DFT results

We ran MACE-MPA-0 (machine-learned potential) on Ca2Pd3Si (R-3m) and found that its cell volume V (hexagonal axes, 18 atoms) is 330.6 Å³.
When orthorhombic Ni2Rh3La2B4 (Fmmm) is calculated with DFT-PBE, the cell volume (Z = 4) is 609.0 Å³.
When hexagonal Ga2HgAu2 (P6_3/mmc) is calculated with DFT-r2SCAN, the volume of the unit cell is 204.9 Å³ and the number of formula units Z is 2.
When monoclinic CaSe2O6 (P2_1/c) is calculated with DFT-r2SCAN, the volume of the unit cell (Z = 4) is 603.0 Å³.
We ran r²SCAN+rVV10 on Ba4GeI4 (C2/m) and found that its volume of the unit cell (18 atoms) is 841.3 Å³.
We ran DFT-r2SCAN on TiSnO4 (I-4m2) and found that its cell volume (12 atoms) is 152.2 Å³ and its volume per atom is 12.68 Å³.
We ran DFT (LDA) on tetragonal TlLi2AsS4 (I-42m) and found that its volume of the conventional unit cell is 330.3 Å³ and its number of formula units Z is 2.
When tetragonal ZnLi2SiO4 (I-4) is calculated with r²SCAN+U, the cell volume (Z = 2) is 162.6 Å³.